| Compound | Space group | Method | Result |
|---|---|---|---|
| lillianite (Pb₃Bi₂S₆) | - | r2SCAN+D3 | unit-cell volume 1132 Å³; number of formula units Z 4 |
| PdBr2 | C2/c | r2SCAN+rVV10 | unit-cell volume (Z = 4) 321.6 Å³ |